compound; space group; method; remark; result
alpha-Sn; Fd-3m, No. 227; DFT (PBEsol); -; cell volume (8 atoms) 279.7 Å³
monoclinic FeLaO6PbSn; Pc, No. 7; DFT (PBEsol); not the ground state; "volume of the unit cell 256.2 Å³; number of formula units Z 2; volume per atom 12.81 Å³"
monoclinic ScGa2AlO6 (scandium gallium aluminum oxide); Cm, No. 8; r2SCAN+D3(BJ)-ATM; -; "cell volume 214.2 Å³; number of formula units Z 2"
NaBi2; P4/nmm; r2SCAN+rVV10; -; "conventional cell volume 221.0 Å³; number of atoms in the cell 6"
rhombohedral Sb2Te3; R-3m, No. 166; PET-MAD-S 1.6+D3(BJ) (machine-learned potential); -; "unit-cell volume (hexagonal axes) 493.3 Å³; number of atoms in the cell 15"
orthorhombic Zr3TiO8 (zirconium titanium oxide); Pmm2, No. 25; rigid-ion Morse (force field); -; volume of the conventional unit cell (12 atoms) 135.9 Å³
wurtzite MgTe; -; DFT (r2SCAN); -; "conventional cell volume (4 atoms) 135.0 Å³; volume per atom 33.74 Å³"
cubic Re; Pm-3n, No. 223; AM05; -; "cell volume (8 atoms) 117.6 Å³; volume per atom 14.70 Å³"
tetragonal BrOSb; P4/nmm, No. 129; SevenNet-0+D3(BJ) (machine-learned potential); -; "unit-cell volume (Z = 2) 119.2 Å³; volume per atom 19.87 Å³"
BaPtZn; P63/mmc; DFT (PBEsol); -; unit cell volume (Z = 2) 150.5 Å³
tetragonal intermetallic Ti2Co3NiAl6; I4mm, No. 107; MACE-MPA-0 (machine-learned potential); -; "unit-cell volume 315.7 Å³; number of atoms in the cell 24; volume per atom 13.15 Å³"
cubic Mg3ZnO4 (magnesium zinc oxide); Pm-3m, No. 221; DFT-LDA; -; "unit cell volume 72.77 Å³; number of formula units Z 1"
rhombohedral TiWC2 (titanium tungsten carbide); R-3m, No. 166; MACE-MPA-0 (machine-learned potential); -; "cell volume (hexagonal axes) 121.9 Å³; number of formula units Z 3"
monoclinic GdO48SbSn22; Cm, No. 8; DFT (r2SCAN); -; conventional cell volume (144 atoms) 1760 Å³
4H-CGe; P63mc, No. 186; DFT (r2SCAN); -; cell volume (Z = 4) 95.42 Å³
NaLiTe; Pnma; DFT (PBE); -; unit-cell volume (Z = 4) 297.5 Å³